Calculated properties

| compound | space group | functional | result |
|---|---|---|---|
| CsKSnF₆ | #149 | r2SCAN meta-GGA | unit cell volume 203.2 Å³; number of atoms in the cell 9; volume per atom 22.58 Å³ |
| Ba₂N₂H | #15 | SevenNet-0 (machine-learned potential) | unit cell volume 437.8 Å³; number of formula units Z 4 |
| La₄Pt₆O₁₉ | #201 | r2SCAN meta-GGA | unit cell volume 782.4 Å³; number of formula units Z 2 |
| Sc₂MgO | #166 | DFT (PBEsol) | unit cell volume (hexagonal axes) 202.2 Å³; number of formula units Z 3 |
| Ru₂GaP | #123 | DFT (PBEsol) | unit cell volume 50.95 Å³; number of formula units Z 1 |
| FeCo4 | R-3m | r2SCAN meta-GGA | unit cell volume (hexagonal axes, Z = 3) 165.4 Å³ |
| zinc-blende Si₀.₅Ge₀.₅ | - | DFT-LDA | unit cell volume (8 atoms) 164.7 Å³ |
| Ga2CO | P-4m2 | HSE06 hybrid DFT | unit cell volume (4 atoms) 48.47 Å³ |